Computed values

Ca3Ir2Si3 (Pnma) was studied in r2SCAN meta-GGA, where its mean Bader charge (Ca) equals 1.36 e, its mean Bader charge (Ir) equals -2.19 e and its mean Bader charge (Si) equals 0.09 e. Within r2SCAN meta-GGA, FeRuAl2 (P4/mmm) is found to have a mean Bader charge (Fe) of -1.09 e, a mean Bader charge (Ru) of -2.62 e and a mean Bader charge (Al) of 1.86 e. Within r²SCAN+U+rVV10, InCrBr6 (C2) is found to have a mean Bader charge (In) of 1.52 e, a mean Bader charge (Cr) of 1.49 e and a mean Bader charge (Br) of -0.50 e. Zr2RhGe2 (P4/mbm) was studied in r2SCAN meta-GGA, where its mean Bader charge (Zr) equals 1.44 e, its mean Bader charge (Rh) equals -1.07 e and its mean Bader charge (Ge) equals -0.91 e. Within r2SCAN meta-GGA, Ga7RhCa2 (P-4m2) is found to have a mean Bader charge (Ca) of 1.39 e, a mean Bader charge (Rh) of -0.91 e and a mean Bader charge (Ga) of -0.27 e. Within r2SCAN meta-GGA, In2RuZr6 (P-62m) is found to have a mean Bader charge (Zr) of 0.94 e, a mean Bader charge (Ru) of -2.42 e and a mean Bader charge (In) of -1.60 e. Ti20Se19 (P1) was studied in r2SCAN meta-GGA, where its mean Bader charge (Ti) equals 1.25 e and its mean Bader charge (Se) equals -1.31 e. CuAgK2Cl4 (Imma) was studied in r²SCAN+rVV10, where its mean Bader charge (K) equals 0.84 e, its mean Bader charge (Ag) equals 0.57 e, its mean Bader charge (Cu) equals 0.62 e and its mean Bader charge (Cl) equals -0.72 e.